Calculated properties

| Crystal | Symmetry | Case | Functional | Remark | Result |
|---|---|---|---|---|---|
| cesium tellurium chloride (110) (Fm-3m)/copper gallium sulfide (110) (I-42d) interface | - | - | r²SCAN+rVV10 | - | work of separation 0.302 J m-2; smallest cross-interface atomic separation 2.41 angstrom; potential step due to the interface dipole -1.06 eV |
| La5Pd2Ge | I4/mcm | - | r2SCAN | - | unsigned quadrupole coupling constant (QCC) of Ge 14.2 MHz; maximum germanium nuclear quadrupole resonance (NQR) frequency 2.37 MHz |
| two-layer pseudowollastonite (monocalcium silicate) | C2/c | - | PBEsol | without LO-TO splitting | highest phonon wavenumber at q = 0 (without LO–TO splitting) 1143 cm⁻¹ |
| Cu1 Rh1 S2 | R-3m | - | HSE06 + spin-orbit coupling | - | intrinsic σ/τ at 900 K 0.00090 ×10¹⁸ per Ω m s |
| C3 N6 Sc2 | R32 | - | HSE06 | - | heat of formation -0.79 eV per atom |
| VMnGa2 | P4/mmm | - | r2SCAN | - | interband ε2 at 3 eV 15; interband ε2 at 5 eV 13 |
| La4Ga3 | R-3 | - | r2SCAN | - | absorption cross section per unit volume of a small sphere in water from 400 to 700 nm 16 μm²/μm³; absorption cross section per unit volume of a small sphere in water from 700 to 1350 nm 4.5 μm²/μm³ |
| pyrite-type zinc diselenide(110) surface | - | terminated by ZnSe2 (out of Zn2Se2), with Se beneath, from the bulk band edges | HSE06 | - | CBM depth below vacuum 3.77 eV |
| Al2 As1 In2 Sb3 | P1 | As_{i}^0 center, simulation box of 32 atoms | r2SCAN | - | net spin magnetisation per cell 1 μB; largest on-site spin moment 0.243 μB |
| Ag1 F6 V1 | P42/mcm | - | r2SCAN | elastically unstable | density 4.32 g cm⁻³ |
| Ir2 W1 Zn2 | Cmmm | - | r2SCAN | elastically unstable | density 15.6 g cm⁻³ |
| Ge2 Mo5 Ti1 | P-4m2 | under 12 GPa | PBEsol+SOC | - | calculated E_gap 0.00 eV |